Within r2SCAN+rVV10 with HSE06 band edges, the V_{O} defect in BiO₄N in Pcca, no. 54 (crystallographic site 4d, (x, y, z) = (0.25, 0, 0.01)) (remark: further charges may be stable) is found to have an emission width at 300 K (hole capture at charge 0) of 0.53 eV. Within r2SCAN with HSE06 band edges, the N_{O} defect in KNd(SO₄)₂·H₂O in P2₁/c, no. 14 (Wyckoff 4e, x = 0.3, y = 0.54, z = 0.53) is found to have an emission width at 300 K (electron capture at charge 0) of 0.83 eV. Within r2SCAN with HSE06 band edges, Al on Sn's site in ZnSnF6 in R-3 (remark: further charges may be stable) is found to have an emission width at 300 K (electron capture at charge 0) of 0.99 eV. The Scᵢ defect in ScLu₃O₆ in R3̄, no. 148 was studied in r2SCAN with HSE06 band edges, where its emission width at 300 K (hole capture at charge +2) equals 0.66 eV. Within HSE06 hybrid DFT, the O_{C} defect in 4H-SiC (2b site (1/3, 2/3, 0.44)) (remark: further charges may be stable) is found to have an emission width at 300 K (hole capture at charge +1) of 0.48 eV. Within HSE06 hybrid DFT, Ta on Ti's site in rhombohedral BaTiO3 in R3m (remark: further charges may be stable) is found to have an emission width at 300 K (hole capture at charge 0) of 0.63 eV. Co incorporated on the Nd sublattice in Bi₂NdO₄I in P4/mmm was studied in r2SCAN with HSE06 band edges (remark: further charges may be stable), where its emission width at 300 K (electron capture at charge 0) equals 0.51 eV. Within r2SCAN with HSE06 band edges, interstitial H in BaSr4Au2O8 in I4/mmm is found to have an emission width at 300 K (hole capture at charge 0) of 0.65 eV. Within HSE06 hybrid DFT, the Au_{Mo} defect in molybdenite (MoS₂) in P6₃/mmc, no. 194 is found to have an emission width at 300 K (electron capture at charge 0) of 0.16 eV. The C_{N} defect in wurtzite-derived BeSiN₂ (4a (0.08, 0.62, 0.37)) was studied in r2SCAN with HSE06 band edges, where its emission width at 300 K (electron capture at charge 0) equals 0.70 eV. The Al_{Si} defect in gittinsite (ZrCaSi₂O₇) was studied in r2SCAN with HSE06 band edges, where its emission width at 300 K (electron capture at charge 0) equals 0.71 eV. The Mn_{Zn} defect in V₂Zn₄O₉ in P2₁, no. 4 (2a (0.28, 0.7, 0.39)) was studied in r2SCAN with HSE06 band edges, where its emission width at 300 K (hole capture at charge 0) equals 0.60 eV. Na vacancy in KNaSmTaO5 in P4/nmm was studied in r2SCAN with HSE06 band edges, where its emission width at 300 K (electron capture at charge 0) equals 0.82 eV. The Cr_{In} defect in ordered AgInSe₁.₅S₀.₅ in C2, no. 5 was studied in r2SCAN+rVV10 with HSE06 band edges, where its emission width at 300 K (electron capture at charge +1) equals 0.28 eV. Within r2SCAN with HSE06 band edges, the Ba_{Sr} defect in NaCl-type SrO is found to have an emission width at 300 K (electron capture at charge +1) of 0.47 eV. The V_{O} defect in AgCsO in I4/mmm, no. 139 was studied in r2SCAN+rVV10 with HSE06 band edges (remark: further charges may be stable), where its emission width at 300 K (electron capture at charge +1) equals 0.33 eV. Dy on Sn's site in TiSn3O8 in Immm (site 2b at 0 0.5 0.5) was studied in HSE06 hybrid DFT (remark: further charges may be stable), where its emission width at 300 K (electron capture at charge 0) equals 0.72 eV. The V_{Ge} defect in ordered Sn₀.₂₅Ge₀.₇₅O₂ in Immm, no. 71 (at (0, 0.5, 0.5) on the 2b Wyckoff position) was studied in r2SCAN with HSE06 band edges (remark: further charges may be stable), where its emission width at 300 K (electron capture at charge -1) equals 0.42 eV. Zr on Sc's site in CuScS2 in P3m1 was studied in r2SCAN with HSE06 band edges, where its emission width at 300 K (hole capture at charge 0) equals 0.25 eV. Within r2SCAN with HSE06 band edges, C on O's site in Zn2GaO2N in Cmc21 (remark: further charges may be stable) is found to have an emission width at 300 K (electron capture at charge +1) of 0.42 eV. O vacancy in La6MoO12 in R-3 (site 18f at 0.04 0.18 0.89) was studied in r2SCAN with HSE06 band edges (remark: further charges may be stable), where its emission width at 300 K (hole capture at charge +1) equals 0.61 eV. Within r2SCAN+rVV10 with HSE06 band edges, the V_{Bi} defect in Bi₂Mg₂Ca in P3̄m1, no. 164 is found to have an emission width at 300 K (hole capture at charge 0) of 0.29 eV. The Yᵢ defect in ZnY₂S₄ in Pnma, no. 62 was studied in r2SCAN with HSE06 band edges (remark: further charges may be stable), where its emission width at 300 K (hole capture at charge +2) equals 0.37 eV. Within r2SCAN with HSE06 band edges, the Li_{Sr} defect in Sr₂NF in Fd3̄m, no. 227 (remark: further charges may be stable) is found to have an emission width at 300 K (electron capture at charge 0) of 0.45 eV. The Hᵢ defect in orthorhombic MoO₃ was studied in HSE06 hybrid DFT (remark: further charges may be stable), where its emission width at 300 K (hole capture at charge 0) equals 0.55 eV. The Zr_{Er} defect in ZnErCsSe₃ in Cmcm, no. 63 was studied in r2SCAN+rVV10 with HSE06 band edges, where its emission width at 300 K (hole capture at charge 0) equals 0.32 eV. Mg incorporated on the Sm sublattice in ScCoSm₂O₆ in P2₁/c was studied in r2SCAN with HSE06 band edges (remark: further charges may be stable), where its emission width at 300 K (electron capture at charge 0) equals 0.55 eV. The Li_{Si} defect in Li₂Rb₂SiO₄ in P1̄, no. 2 was studied in r2SCAN with HSE06 band edges (remark: further charges may be stable), where its emission width at 300 K (hole capture at charge -2) equals 0.83 eV. The Hᵢ defect in cubic W₂HfO₈ was studied in r2SCAN with HSE06 band edges, where its emission width at 300 K (hole capture at charge 0) equals 0.69 eV. The Fe_{Cd} defect in ordered CdSe₀.₂₅S₀.₇₅ in Pmn2₁, no. 31 (at (0.24, 0.66, 0.98) on the 4b Wyckoff position) was studied in r2SCAN+rVV10 with HSE06 band edges, where its emission width at 300 K (hole capture at charge 0) equals 0.28 eV. The F_{O} defect in W₂GaLiO₈ in P2/c, no. 13 (4g site at (0.37, 0.38, 0.43)) was studied in r2SCAN with HSE06 band edges, where its emission width at 300 K (hole capture at charge 0) equals 0.66 eV. Within r2SCAN with HSE06 band edges, the Cl_{O} defect in Zr₃O₃N₂ in Cmcm, no. 63 (8f site at (0, 0.04, 0.12)) is found to have an emission width at 300 K (hole capture at charge 0) of 0.58 eV.